{"formula": "MgHfAu2", "sg": "No. 225", "xc": "r²SCAN", "mean Mg Bader volume [Å^3]": 5.7, "mean Hf Bader volume [Å^3]": 13.8, "mean Au Bader volume [Å^3]": 27.0}
{"formula": "NaAgBiBr5", "sg": "No. 15", "xc": "r2SCAN+rVV10", "mean Na Bader volume [Å^3]": 10.3, "mean Ag Bader volume [Å^3]": 23.4, "mean Bi Bader volume [Å^3]": 22.1, "mean Br Bader volume [Å^3]": 38.6}
{"formula": "La3Pd2Zn2Ge4", "sg": "Immm", "xc": "r²SCAN", "mean La Bader volume [Å^3]": 22.3, "mean Pd Bader volume [Å^3]": 23.5, "mean Zn Bader volume [Å^3]": 16.0, "mean Ge Bader volume [Å^3]": 22.5}
{"formula": "MnCo3Pt12", "sg": "No. 123", "xc": "r²SCAN", "mean Mn Bader volume [Å^3]": 9.5, "mean Co Bader volume [Å^3]": 9.8, "mean Pt Bader volume [Å^3]": 16.3}
{"formula": "Hf2Co3CuAl2", "sg": "No. 156", "xc": "r²SCAN", "mean Hf Bader volume [Å^3]": 13.7, "mean Co Bader volume [Å^3]": 18.0, "mean Cu Bader volume [Å^3]": 17.6, "mean Al Bader volume [Å^3]": 8.8}
{"formula": "Mn2PuO6", "sg": "No. 58", "xc": "r2SCAN+U", "mean Mn Bader volume [Å^3]": 8.3, "mean Pu Bader volume [Å^3]": 14.1, "mean O Bader volume [Å^3]": 13.4}
{"formula": "cervantite (SbO2)", "xc": "r²SCAN", "mean Sb Bader volume [Å^3]": 13.2, "mean O Bader volume [Å^3]": 12.9}
{"formula": "Mg2Ir2AgZn5", "sg": "No. 127", "xc": "r²SCAN", "mean Mg Bader volume [Å^3]": 6.2, "mean Ir Bader volume [Å^3]": 26.2, "mean Ag Bader volume [Å^3]": 19.8, "mean Zn Bader volume [Å^3]": 15.3}
{"formula": "La2CuO4", "sg": "Cmce", "xc": "r²SCAN", "mean La Bader volume [Å^3]": 18.1, "mean Cu Bader volume [Å^3]": 8.4, "mean O Bader volume [Å^3]": 12.7}
{"formula": "Sr4P2Se", "sg": "No. 227", "xc": "r2SCAN+rVV10", "mean Sr Bader volume [Å^3]": 23.7, "mean P Bader volume [Å^3]": 49.6, "mean Se Bader volume [Å^3]": 63.6}
{"formula": "AuSn4", "sg": "No. 88", "xc": "r²SCAN", "mean Au Bader volume [Å^3]": 25.1, "mean Sn Bader volume [Å^3]": 26.4}
{"formula": "Bi3TaO7", "sg": "No. 2", "xc": "r²SCAN", "mean Bi Bader volume [Å^3]": 19.0, "mean Ta Bader volume [Å^3]": 9.1, "mean O Bader volume [Å^3]": 14.0}
{"formula": "Li2Ca2US6", "sg": "No. 12", "xc": "r²SCAN", "mean Li Bader volume [Å^3]": 4.0, "mean Ca Bader volume [Å^3]": 13.3, "mean U Bader volume [Å^3]": 17.1, "mean S Bader volume [Å^3]": 33.4}
{"formula": "SrCa2S3", "sg": "No. 164", "xc": "r²SCAN", "mean Sr Bader volume [Å^3]": 18.4, "mean Ca Bader volume [Å^3]": 13.5, "mean S Bader volume [Å^3]": 34.0}
{"formula": "LaEuZr2O7", "sg": "No. 74", "xc": "r²SCAN", "mean La Bader volume [Å^3]": 18.0, "mean Eu Bader volume [Å^3]": 15.5, "mean Zr Bader volume [Å^3]": 10.1, "mean O Bader volume [Å^3]": 14.3}
{"formula": "La4Zr3O12", "sg": "No. 1", "xc": "r²SCAN", "mean La Bader volume [Å^3]": 18.5, "mean Zr Bader volume [Å^3]": 10.6, "mean O Bader volume [Å^3]": 14.5}
{"formula": "Ba4Ag3Au", "sg": "Pmm2", "xc": "r²SCAN", "mean Ba Bader volume [Å^3]": 33.0, "mean Ag Bader volume [Å^3]": 37.9, "mean Au Bader volume [Å^3]": 39.6}
{"formula": "KCu2H3", "sg": "No. 63", "xc": "r²SCAN", "mean K Bader volume [Å^3]": 22.7, "mean Cu Bader volume [Å^3]": 16.6, "mean H Bader volume [Å^3]": 10.2}
{"formula": "WCr2Ga", "sg": "No. 123", "xc": "r²SCAN", "mean W Bader volume [Å^3]": 17.1, "mean Cr Bader volume [Å^3]": 11.4, "mean Ga Bader volume [Å^3]": 15.0}
{"formula": "Sr2RhCu", "sg": "No. 38", "xc": "r²SCAN", "mean Sr Bader volume [Å^3]": 22.1, "mean Rh Bader volume [Å^3]": 35.4, "mean Cu Bader volume [Å^3]": 27.6}
{"formula": "RbCdAlF6", "sg": "No. 74", "xc": "r²SCAN", "mean Rb Bader volume [Å^3]": 27.3, "mean Cd Bader volume [Å^3]": 14.3, "mean Al Bader volume [Å^3]": 3.0, "mean F Bader volume [Å^3]": 14.7}
{"formula": "IrTaO4", "sg": "I41md", "xc": "r²SCAN", "mean Ir Bader volume [Å^3]": 13.1, "mean Ta Bader volume [Å^3]": 9.1, "mean O Bader volume [Å^3]": 11.5}
{"formula": "Nb3In", "sg": "No. 123", "xc": "r²SCAN", "mean Nb Bader volume [Å^3]": 17.8, "mean In Bader volume [Å^3]": 21.9}
{"formula": "GaCl2F", "sg": "No. 52", "xc": "r2SCAN+rVV10", "mean Ga Bader volume [Å^3]": 10.4, "mean Cl Bader volume [Å^3]": 33.9, "mean F Bader volume [Å^3]": 14.9}